## HfPdNiGa [F-43m]
r2SCAN+rVV10 results
formation energy per atom: -0.62 eV atom⁻¹

## IGZO (InGaZnO4) [P2/m, no. 10], (Sn_In–V_Ga) defect complex, ordered alloy phase
HSE06 results
remark: the host may rearrange around Sn_In–v_Ga(+1)
metastable trap level E_t − E_v (+/0): 1.52 eV
metastable trap depth E_c − E_t (+/0): 1.46 eV